Computed values

With r2SCAN meta-GGA, we obtain for LiTaTeO6 [R3, #146] (300 K) a percentage ratio of third-order to harmonic forces under classical thermal sampling of 14, a 100 × τ_4ph⁻¹/τ_total⁻¹ for heat-carrying modes of 6 and a percentage contribution of tunneling to thermal conductivity of 2.